Calculated properties

[DFT-r2SCAN] Pt2Si contact on Si(100), with Ge segregation: interface energy per unit area = 0.63 J m-2
[DFT-r2SCAN] Hf2Ga on GaAs(001): interface energy per unit area = 0.13 J m-2
[DFT-r2SCAN] LaGa2 contact on Si(100): interface energy per unit area = 0.59 J m-2
[DFT-r2SCAN] IrSi contact on BeTe(110): interface energy per unit area = 1.55 J m-2
[DFT-r2SCAN] α-FeSi2 on CdS(10-10): interface energy per unit area = 1.79 J m-2
[DFT-r2SCAN] CoSn2 contact on GaN(000-1): interface energy per unit area = 1.30 J m-2
[DFT-r2SCAN] ScIr2 contact on α-Ga2O3(11-20): interface energy per unit area = -1.42 J m-2
[DFT-r2SCAN] Hf2Si contact on diamond(100): interface energy per unit area = 3.40 J m-2
[DFT-r2SCAN] WSi2 on Ga2AsSb(110): interface energy per unit area = 1.73 J m-2
[DFT-r2SCAN] CoAl on AlGaSb2(001): interface energy per unit area = 1.10 J m-2
[DFT-r2SCAN] LaRh3 contact on 4H-SiC(000-1): interface energy per unit area = 0.41 J m-2
[DFT-r2SCAN] Hf2Pd contact on Ge(100): interface energy per unit area = 0.40 J m-2
[DFT-r2SCAN] TiSi contact on BeTe(001): interface energy per unit area = 0.95 J m-2
[DFT-r2SCAN] TaC on 3C-SiC(001): interface energy per unit area = 2.34 J m-2
[DFT-r2SCAN] LaC2 contact on 3C-SiC(100): interface energy per unit area = 1.74 J m-2
[DFT-r2SCAN] AuCu3 contact on 4H-SiC(0001): interface energy per unit area = 1.64 J m-2
[DFT-r2SCAN] Ti5Si3 contact on Si(100), with Mg segregation: interface energy per unit area = 0.92 J m-2
[DFT-r2SCAN] HfSi on CdS(10-10): interface energy per unit area = 0.0828 J m-2